Computed values

[hybrid DFT (HSE06)] Mg2GaPN4 (space group #31), substitutional Co on the Mg site: transition level above valence band (+1/0) = 0.66 eV, transition level below conduction band (+1/0) = 3.39 eV, transition level above valence band (0/-1) = 3.76 eV, transition level below conduction band (0/-1) = 0.29 eV
[hybrid DFT (HSE06)] beta-Ga2O3, Li at an interstitial site neighboring substitutional C on the O site (remark: the host may rearrange around C_O–Li_i(+3); the host may rearrange around C_O–Li_i(+4)): transition level above valence band (+4/+3) = 1.78 eV, transition level below conduction band (+4/+3) = 2.40 eV
[hybrid DFT (HSE06)] K2AgSb (space group Cmcm), Sn on Sb's site: transition level above valence band (+1/0) = 0.17 eV, transition level below conduction band (+1/0) = 1.53 eV, transition level above valence band (0/-1) = 1.01 eV, transition level below conduction band (0/-1) = 0.68 eV
[DD-RSH-CAM] SrVO2(SeO3)F (space group #61), F antisite on the O site, on the 8c site with fractional coordinates (0.05, 0.02, 0.37): transition level above valence band (+1/0) = 1.68 eV, transition level below conduction band (+1/0) = 4.66 eV
[DD-RSH-CAM] Al4SiO8 (space group #12), substitutional Mg on the Al site, Wyckoff position 4i (0.24, 0, 0.64) (remark: further charges may be stable): transition level above valence band (0/-1) = 2.51 eV, transition level below conduction band (0/-1) = 6.38 eV
[hybrid DFT (HSE06)] Ra2SrSe3 (space group #164), substitutional Er on the Sr site (remark: 4f levels left out): transition level above valence band (+1/0) = 2.92 eV, transition level below conduction band (+1/0) = 0.04 eV
[hybrid DFT (HSE06)] BaSr3F8 (space group Pm-3m), S on F's site (remark: further charges may be stable): transition level above valence band (+3/+2) = 2.44 eV, transition level below conduction band (+3/+2) = 6.18 eV, transition level above valence band (+2/+1) = 2.69 eV, transition level below conduction band (+2/+1) = 5.94 eV, transition level above valence band (+1/0) = 3.37 eV, transition level below conduction band (+1/0) = 5.26 eV
[hybrid DFT (HSE06)] MgSiP2 (space group #33), Si self-interstitial: transition level above valence band (+2/+1) = 1.42 eV, transition level below conduction band (+2/+1) = 1.12 eV, transition level above valence band (-1/-2) = 2.20 eV, transition level below conduction band (-1/-2) = 0.34 eV
[r²SCAN with HSE06 band edges] CuAu-ordered InGaP2 (space group #115), P antisite on the Ga site: transition level above valence band (+2/+1) = 0.81 eV, transition level below conduction band (+2/+1) = 0.94 eV, transition level above valence band (+1/0) = 1.02 eV, transition level below conduction band (+1/0) = 0.73 eV, transition level above valence band (0/-1) = 1.68 eV, transition level below conduction band (0/-1) = 0.07 eV
[hybrid DFT (HSE06)] Ba2OSe (space group #31), substitutional Co on the Ba site, Wyck. 2a, frac. coords. 0 0.07 0 (remark: further charges may be stable): transition level above valence band (+1/0) = 0.05 eV, transition level below conduction band (+1/0) = 2.85 eV, transition level above valence band (0/-1) = 1.90 eV, transition level below conduction band (0/-1) = 1.00 eV
[DFT (r2SCAN)] a-Al0.4286N0.1429O0.4286, H at an interstitial site, averaged over sites (remark: the same calculation in HSE06 failed its lab check in oxides; a learned potential made the glass): transition level above valence band (+1/0) = 3.74 eV, transition level above valence band (0/-1) = 1.17 eV, transition level above valence band (+1/-1) = 2.46 eV
[r²SCAN with HSE06 band edges] YZnAsO (space group P4/nmm), As on O's site: transition level above valence band (+1/0) = 0.83 eV, transition level below conduction band (+1/0) = 0.97 eV, transition level above valence band (0/-1) = 1.13 eV, transition level below conduction band (0/-1) = 0.66 eV
[r²SCAN with HSE06 band edges] LiCuO (space group #139), substitutional Zn on the Cu site: transition level above valence band (+1/0) = 1.59 eV, transition level below conduction band (+1/0) = 0.70 eV, transition level above valence band (0/-1) = 1.97 eV, transition level below conduction band (0/-1) = 0.32 eV
[r²SCAN with HSE06 band edges] scheelite-type HfGeO4, substitutional N on the O site (remark: further charges may be stable): transition level above valence band (+3/+2) = 0.98 eV, transition level below conduction band (+3/+2) = 5.23 eV, transition level above valence band (+2/0) = 1.49 eV, transition level below conduction band (+2/0) = 4.72 eV, transition level above valence band (0/-1) = 2.36 eV, transition level below conduction band (0/-1) = 3.85 eV
[r²SCAN with HSE06 band edges] Sr2NbN3 (space group #15), Sr self-interstitial (remark: further charges may be stable): transition level above valence band (+2/+1) = 2.29 eV, transition level below conduction band (+2/+1) = 1.07 eV, transition level above valence band (+1/0) = 2.60 eV
[r²SCAN with HSE06 band edges] LiGeBO4 (space group I-4), Si on B's site: transition level above valence band (+1/-1) = 5.12 eV, transition level below conduction band (+1/-1) = 1.66 eV
[r²SCAN with HSE06 band edges] zircon-type ScVO4, O monovacancy (remark: further charges may be stable): transition level above valence band (+1/0) = 3.54 eV, transition level below conduction band (+1/0) = 0.62 eV
[r²SCAN with HSE06 band edges] SrGa2O4 (space group #14), Ga self-interstitial (remark: further charges may be stable): transition level above valence band (+3/+1) = 2.94 eV, transition level below conduction band (+3/+1) = 2.00 eV
[hybrid DFT (HSE06)] Er2HfS5 (space group #62), substitutional Nb on the Hf site (remark: 4f levels left out): transition level above valence band (+1/0) = 1.14 eV, transition level below conduction band (+1/0) = 0.93 eV, transition level above valence band (0/-1) = 1.72 eV, transition level below conduction band (0/-1) = 0.35 eV
[PBE0] cubic Y2O3, substitutional Ge on the Y site neighboring substitutional F on the O site: transition level above valence band (+2/0) = 3.67 eV, transition level above valence band (0/-1) = 5.10 eV, transition level above valence band (-1/-2) = 5.40 eV
[hybrid DFT (HSE06)] SrAl4O7 (space group C2/c), C on O's site, site 8f at 0.19 0.45 0.1: transition level above valence band (+4/+2) = 1.16 eV, transition level below conduction band (+4/+2) = 4.38 eV, transition level above valence band (-1/-2) = 4.40 eV, transition level below conduction band (-1/-2) = 1.14 eV
[hybrid DFT (HSE06)] Ga4SnSb2Se (space group #121), substitutional C on the Sb site: transition level above valence band (0/-1) = 0.02 eV, transition level below conduction band (0/-1) = 0.65 eV
[r²SCAN with HSE06 band edges] YMo2SbO9 (space group #15), O monovacancy, 8f site, fractional coordinates 0.08, 0.01, 0.9: transition level above valence band (+2/+1) = 2.31 eV, transition level below conduction band (+2/+1) = 1.92 eV, transition level above valence band (+1/0) = 3.53 eV, transition level below conduction band (+1/0) = 0.70 eV, transition level above valence band (0/-1) = 3.70 eV, transition level below conduction band (0/-1) = 0.53 eV
[DD-RSH-CAM] CsTbZnSe3 (space group Cmcm), Zn on Tb's site (remark: 4f levels left out): transition level above valence band (+1/-1) = 1.12 eV, transition level below conduction band (+1/-1) = 2.46 eV
[hybrid DFT (HSE06)] Na3Sn2ClF6 (space group #167), H at an interstitial site: transition level above valence band (+1/-1) = 2.64 eV, transition level below conduction band (+1/-1) = 1.59 eV
[r²SCAN+rVV10 with HSE06 band edges] Al2TeSe2 (space group #109), Se self-interstitial: transition level above valence band (+1/0) = 0.34 eV, transition level below conduction band (+1/0) = 2.94 eV, transition level above valence band (-1/-2) = 2.59 eV, transition level below conduction band (-1/-2) = 0.69 eV
[hybrid DFT (HSE06)] orthorhombic Sc2W3O12, substitutional Zr on the Sc site (remark: further charges may be stable): transition level above valence band (+1/0) = 5.12 eV, transition level below conduction band (+1/0) = 0.63 eV
[hybrid DFT (HSE06)] 4H-SiC, substitutional Ti on the Si site neighboring substitutional P on the C site: transition level above valence band (+1/0) = 2.35 eV, transition level below conduction band (+1/0) = 0.79 eV
[r²SCAN with HSE06 band edges] low-temperature Ag7PS6 argyrodite, substitutional Cd on the Ag site, Wyckoff position 12b at (0.02, 0.35, 0.32) (remark: further charges may be stable): transition level above valence band (+1/-1) = 1.87 eV, transition level below conduction band (+1/-1) = 0.10 eV
[DD-RSH-CAM] K2Ca6Si4O15 (space group #13), K antisite on the Ca site, 2e (0, 0.7, 0.25) (remark: further charges may be stable): transition level above valence band (0/-1) = 2.30 eV, transition level below conduction band (0/-1) = 6.46 eV
[hybrid DFT (HSE06)] wurtzite GaN (space group P63mc), La on Ga's site: transition level above valence band (+1/0) = 0.13 eV, transition level below conduction band (+1/0) = 3.07 eV
[r²SCAN with HSE06 band edges] Y3CuSiS7 (space group #173), substitutional Ho on the Y site (remark: 4f levels left out): transition level above valence band (+1/0) = 0.12 eV, transition level below conduction band (+1/0) = 2.63 eV